Simulation summary

Ag₂InSe₃ in #43 / r2SCAN+rVV10 / E_f -0.30 eV per atom
BaPuCl₆ in #148 / r2SCAN+U / E_f -2.34 eV per atom
LaZr₂NbO₈ in #82 / hybrid DFT (HSE06) / E_f -3.34 eV per atom
Sc₃As₂S in #164 / RPA@r2SCAN (remark: doubtful: it includes the strain energy of another functional's geometry) / E_f -1.70 eV per atom
AlB2-type LuB2 in P6/mmm / HSE06+D3 / E_f -0.81 eV per atom
Fe2P-type Pt₂Ge in #189 / DFT (PBEsol) / E_f -0.38 eV per atom
Y₂Pt₄Ga₃Sn in #115 / DFT (r2SCAN) / E_f -1.00 eV per atom
BaMg₁₁Zn in #12 / DFT (r2SCAN) / E_f -0.06 eV per atom
NbTi3C4 in Cmmm / PET-OMat-S (machine-learned potential) / E_f -0.81 eV per atom
Hf₆PdSb₂ in #189 / DFT (r2SCAN) / E_f -0.56 eV per atom
AuZn₁₆Sn₈Si₈P₃₁ in #1 / DFT (r2SCAN) / E_f -0.30 eV per atom
ZnV2O4 in Fd-3m / DFT (PBEsol) (remark: not the ground state) / E_f -2.08 eV per atom